Calculated properties

| crystal | space group | theory | remark | result |
|---|---|---|---|---|
| melt-quenched amorphous Al0.69Hf0.31OxNy (N/(N+O) = 0.2) | - | r2SCAN+rVV10 | a learned potential made the glass | mass density ρm 5.66 g/cm³ |
| Na3AgAu2C6 | C2/m | HSE06 | - | crystallographic density Dx 4.727 g/cm³; average nearest-neighbor distance 1.802 Å; a 11.79 Å; unit cell dimension b 5.354 Å; c-axis length 7.499 Å; β angle of the conventional unit cell 107.4 ° |